Simulation summary

1. YCuIn5 [P4/mmm]: mBEEF unit cell volume (Z = 1) 161.9 Å³
2. ZrNb5C4 [P3m1]: GGA-PBEsol volume of the conventional unit cell 134.0 Å³, number of atoms in the cell 10, volume per atom 13.40 Å³
3. infinite-layer SrFeO2 [P4/mmm]: GGA-PBE unit cell volume 53.80 Å³, number of formula units Z 1, volume per atom 13.45 Å³
4. UAg2Si2 [I4/mmm]: HSEsol cell volume V (Z = 2) 182.9 Å³
5. Ga4Te3Se [Pm]: HSE06+D3(BJ) conventional cell volume 219.9 Å³, number of formula units Z 1
6. VH2 [I4/mmm]: r²SCAN unit cell volume (6 atoms) 39.60 Å³, volume per atom 6.600 Å³
7. ScYSe3 [P21/m]: HSE volume of the conventional unit cell 270.1 Å³, number of formula units Z 2
8. Be2VN3 [Cmc21]: r²SCANh volume of the unit cell 206.2 Å³, number of atoms in the cell 24